Simulation summary

DFT (PBEsol) run on CaBiAsO6 (space group P312) finished: cell volume = 117.9 Å³, number of atoms in the cell = 9
r2SCAN meta-GGA run on Sr3Si2SnGe (space group Imm2) finished: cell volume (14 atoms) = 392.5 Å³, volume per atom = 28.04 Å³
r2SCAN+U run on BFO (space group P213) finished: cell volume = 265.4 Å³, number of atoms in the cell = 20, volume per atom = 13.27 Å³
r2SCAN meta-GGA run on Re2B3 (space group P63/mmc) finished: cell volume = 96.80 Å³, number of formula units Z = 2